Q: What does r²SCAN+rVV10 give for orthorhombic ordered Ba0.75Sr0.25S (Cmmm, No. 65)?
A: The K/G is 1.70, the longitudinal speed of sound is 4.54 km/s, the transverse wave speed cT is 2.61 km/s, the average sound velocity is 2.89 km/s, the θD is 274 K and the minimum phonon thermal conductivity is 0.55 W/(m K).

Task: estimate the r²SCAN result for tetragonal ZnRh2La3 (P4/mmm, No. 123) (remark: metallic, and in good metals electrons carry most of the heat).
Answer: K/G 6.39, longitudinal speed of sound 3.30 km/s, transverse wave speed cT 1.19 km/s, average sound velocity 1.35 km/s, θD 139 K and minimum phonon thermal conductivity 0.38 W/(m K)

Task: estimate the r²SCAN result for orthorhombic CoCeSi2 (Cmcm, No. 63) (remark: metallic, and in good metals electrons carry most of the heat).
Answer: K/G 1.64, longitudinal speed of sound 5.81 km/s, transverse wave speed cT 3.37 km/s, average sound velocity 3.74 km/s, θD 436 K and minimum phonon thermal conductivity 1.1 W/(m K)

Task: estimate the r²SCAN+rVV10 result for monoclinic Bi5La6Sb (C2/m, No. 12) (remark: metallic, and in good metals electrons carry most of the heat).
Answer: K/G 1.73, longitudinal speed of sound 3.52 km/s, transverse wave speed cT 2.01 km/s, average sound velocity 2.24 km/s, θD 202 K and minimum phonon thermal conductivity 0.38 W/(m K)

Task: estimate the r²SCAN result for hexagonal Al3Ga2Sr3 (P6_3/mmc, No. 194) (remark: metallic, and in good metals electrons carry most of the heat).
Answer: K/G 1.42, longitudinal speed of sound 4.72 km/s, transverse wave speed cT 2.84 km/s, average sound velocity 3.14 km/s, θD 318 K and minimum phonon thermal conductivity 0.67 W/(m K)

Task: estimate the r²SCAN+U result for monoclinic VTaO4 (P2/c, No. 13).
Answer: K/G 2.43, longitudinal speed of sound 6.75 km/s, transverse wave speed cT 3.48 km/s, average sound velocity 3.90 km/s, θD 523 K and minimum phonon thermal conductivity 1.5 W/(m K)

Task: estimate the r²SCAN result for CuPtPSe2 (Cmc21).
Answer: K/G 2.57, longitudinal speed of sound 4.65 km/s, transverse wave speed cT 2.35 km/s, average sound velocity 2.64 km/s, θD 297 K and minimum phonon thermal conductivity 0.74 W/(m K)

Task: estimate the r²SCAN+rVV10 result for tetragonal AlMnCu2Te4 (I-42m, No. 121) (remark: metallic, and in good metals electrons carry most of the heat).
Answer: K/G 3.84, longitudinal speed of sound 3.66 km/s, transverse wave speed cT 1.61 km/s, average sound velocity 1.81 km/s, θD 180 K and minimum phonon thermal conductivity 0.42 W/(m K)